{"compound": "cubic Cd4S3O", "space_group": "P-43m, #215", "method": "r2SCAN+rVV10", "remark": "doubtful: it includes the strain energy of another functional's geometry", "excess enthalpy over a mechanical mixture of F-43m CdS and F-43m CdO [meV atom⁻¹]": 39.23}